First-principles data

[PBEsol] CoFe (#164): net moment per formula unit = 4.33 μB
[r2SCAN+U] MgCo3MnO8 (#5): net moment = 0.00 μB/formula unit
[r2SCAN] palladium dichloride (#12): total spin moment = 0.00 μB/formula unit
[rSCAN] Fe5Pd2PtNi2 (P4mm) (remark: another spin order may be lower): magnetic moment per formula unit = 17.63 μB